First-principles data

[DFT-r2SCAN] W2HfN4 [Pnnm, orthorhombic]: net magnetic moment = 0.00 μB per formula unit
[DFT-PBEsol] AcAl4 [I4/mmm]: net magnetic moment = 0.00 μB per formula unit
[r2SCAN+rVV10] Bi4AgTe7 [P-3m1, trigonal]: net magnetic moment = 0.00 μB per formula unit
[DFT-PBEsol] Al4CuPtNa2Ge2 [I4/mmm, tetragonal]: net magnetic moment = 0.00 μB per formula unit
[DFT-HSE06] AlSm3GeS7 [P6_3, hexagonal] (remark: 4f moments left out): net magnetic moment = 0.00 μB per formula unit
[r2SCAN+rVV10] NpGe2F8 [C2/m, monoclinic]: net magnetic moment = 3.00 μB per formula unit
[DFT-HSE06] MgHg4Te5 [I-4m2]: net magnetic moment = 0.00 μB per formula unit
[DFT-PBEsol] NbTi2CrN4 [I-4m2, tetragonal] (remark: another spin order may be lower): net magnetic moment = 2.41 μB per formula unit
[DFT-r2SCAN] AlAg3Mn2 [P4mm, tetragonal] (remark: another spin order may be lower): net magnetic moment = 7.84 μB per formula unit
[DFT-r2SCAN] Ag4SiSe4 [I-4, tetragonal]: net magnetic moment = 0.00 μB per formula unit
[DFT-r2SCAN] Lu4C3 [Pm-3m, cubic]: net magnetic moment = 0.00 μB per formula unit
[DFT-r2SCAN] ZnP2O6 [P1, triclinic]: net magnetic moment = 0.00 μB per formula unit